r2SCAN + spin-orbit coupling run on monoclinic NaHgAlCl₆ (space group #5) finished: energy separation of the spin-split valence bands = 10 meV, spin-orbit-induced spin splitting in the conduction band = 0.00 meV, conduction-band spin-splitting coefficient α = 0.06 eV Å
r2SCAN + spin-orbit coupling run on Cs2ThBr5Cl (space group I4mm) finished: energy separation of the spin-split valence bands = 6 meV, spin-splitting parameter α of the valence band = 0.13 eV Å, spin-orbit-induced spin splitting in the conduction band = 0.00 meV
r2SCAN + spin-orbit coupling run on monoclinic SrGaH₄I (space group #12) finished: energy separation of the spin-split valence bands = 0.00 meV, spin-splitting parameter α of the valence band = 0.00 eV Å, spin-orbit-induced spin splitting in the conduction band = 0.00 meV, conduction-band spin-splitting coefficient α = 0.00 eV Å
r2SCAN + spin-orbit coupling run on Fr2AgSbI6 (space group Fm-3m) finished: energy separation of the spin-split valence bands = 0.00 meV, spin-splitting parameter α of the valence band = 0.00 eV Å, spin-orbit-induced spin splitting in the conduction band = 0.00 meV, conduction-band spin-splitting coefficient α = 0.00 eV Å